At the r2SCAN-L level, BaAg2AlSe4 in I222 shows a cell volume V (16 atoms) of 416.3 Å³ and a volume per atom of 26.02 Å³.
According to DFT (r2SCAN), LiLaSnSi (lithium lanthanum tin silicide) in Cmcm, #63 has a cell volume V of 357.0 Å³ and a number of atoms in the cell of 16.
At the hybrid DFT (HSE06) level, MgTiAu4 in Cmmm shows a cell volume V of 203.6 Å³ and a number of atoms in the cell of 12.
At the DFT-PBEsol level, Pt3Al in Fm-3m shows a cell volume V of 238.8 Å³, a number of formula units Z of 4 and a volume per atom of 14.92 Å³.
According to DFT (r2SCAN), BeCdSn2P4 (beryllium cadmium tin phosphide) in I-4, #82 has a cell volume V of 360.6 Å³ and a number of formula units Z of 2.
According to AM05, AuK3C4N4 in R3c, #161 has a cell volume V (hexagonal axes) of 1492 Å³, a number of formula units Z of 6 and a volume per atom of 20.72 Å³.
According to DFT-PBEsol, Mg2ZnCdS4 (magnesium zinc cadmium sulfide) in Cm, #8 has a cell volume V of 355.2 Å³ and a number of formula units Z of 2.
According to DFT (r2SCAN), Ba2AlAgO4 (barium aluminum silver oxide) in P4/mmm, #123 has a cell volume V of 125.2 Å³, a number of formula units Z of 1 and a volume per atom of 15.65 Å³.
At the SevenNet-l3i5 (machine-learned potential) level, CeNiCd in P-62m shows a cell volume V of 186.6 Å³ and a number of formula units Z of 3.
At the DFT-PBE level, NbSi4C3Ge2 in P3m1, #156 shows a cell volume V of 140.9 Å³ and a number of formula units Z of 1.
At the hybrid DFT (HSE06) level, V3P (vanadium phosphide) in Pm-3n, #223 shows a cell volume V of 95.90 Å³ and a number of atoms in the cell of 8.
At the DFT (r2SCAN) level, Rb2CdO2 (rubidium cadmium oxide) in Pbcn, #60 shows a cell volume V (20 atoms) of 423.6 Å³ and a volume per atom of 21.18 Å³.
According to MACE-MPA-0 (machine-learned potential), Hf5InN6 in C2/m has a cell volume V (Z = 2) of 284.7 Å³ and a volume per atom of 11.86 Å³.
According to DFT-PBEsol, Ti5Mg3 intermetallic in Cmmm, #65 has a cell volume V of 287.4 Å³, a number of atoms in the cell of 16 and a volume per atom of 17.96 Å³.
At the MACE-MPA-0 (machine-learned potential) level, MgZnGeO4 in Imma shows a cell volume V of 307.5 Å³ and a number of atoms in the cell of 28.
According to PET-OMat-S (machine-learned potential), TiNb5 in P-6m2 has a cell volume V (Z = 1) of 110.6 Å³ and a volume per atom of 18.43 Å³.
According to DFT-PBE, ZrGeSb in P4/nmm has a cell volume V (Z = 2) of 128.4 Å³.
At the DFT (LDA) level, CuSn intermetallic in P6/mmm, #191 shows a cell volume V of 109.2 Å³ and a number of atoms in the cell of 6.
According to rev-vdW-DF2, CdGeS3 in R3m, #160 (remark: doubtful: it relaxed to a cell whose proportions differ from the given one's by over 8%) has a cell volume V (hexagonal axes, Z = 3) of 300.6 Å³ and a volume per atom of 20.04 Å³.
At the hybrid DFT (HSE06) level, Ni2InBi intermetallic in P4mm, #99 shows a cell volume V of 70.14 Å³ and a number of formula units Z of 1.
According to r2SCAN+SOC, Ca4Cu4As2BiSb in Imm2, #44 has a cell volume V of 528.0 Å³, a number of formula units Z of 2 and a volume per atom of 22.00 Å³.
According to MACE-MPA-0 (machine-learned potential), InGaN2 (indium gallium nitride) in P3m1, #156 has a cell volume V of 166.5 Å³ and a number of formula units Z of 3.
According to DFT (LDA), Au3Cu5 intermetallic in Cmmm, #65 has a cell volume V of 211.2 Å³ and a number of formula units Z of 2.
According to DFT-PBEsol, Cu4Cd3SnBi4 intermetallic in P-43m, #215 has a cell volume V of 269.5 Å³, a number of formula units Z of 1 and a volume per atom of 22.46 Å³.
At the r2SCAN+D3(BJ) level, TaWNb2S8 (tantalum tungsten niobium sulfide) in P3m1, #156 shows a cell volume V of 229.3 Å³ and a number of formula units Z of 1.
At the DFT-PBEsol level, ordered Si1.5Ge0.5C in C222, #21 shows a cell volume V of 319.8 Å³ and a number of atoms in the cell of 24.
According to vdW-DF-cx, GaCsSi3P4 in P21/m, #11 has a cell volume V (18 atoms) of 457.4 Å³.
At the DFT (r2SCAN) level, K2BaSrSb2 in P-4m2 shows a cell volume V (6 atoms) of 268.3 Å³ and a volume per atom of 44.71 Å³.
According to HSE12s, RbTlCuAuI4 in C2 has a cell volume V (16 atoms) of 675.8 Å³ and a volume per atom of 42.23 Å³.
At the MACE-MPA-0 (machine-learned potential) level, rocksalt InSe shows a cell volume V of 211.8 Å³ and a number of atoms in the cell of 8.
At the DFT (r2SCAN) level, ferberite (WFeO4) shows a cell volume V (12 atoms) of 132.3 Å³ and a volume per atom of 11.03 Å³.
According to DFT (r2SCAN), YMnB4 in Pbam has a cell volume V of 233.5 Å³, a number of formula units Z of 4 and a volume per atom of 9.730 Å³.